First-principles data

crystal, symmetry, theory, result
Ti3NbSn2, Cmmm, DFT (r2SCAN), interband ε2 (3 eV) 16; interband ε2 (5 eV) 11
ScCrRh2, P4/mmm, DFT (r2SCAN), interband ε2 (0.5 eV) 102; interband ε2 (0.75 eV) 62; interband ε2 (1 eV) 48; interband ε2 (1.25 eV) 26; interband ε2 (1.5 eV) 20; interband ε2 (2 eV) 22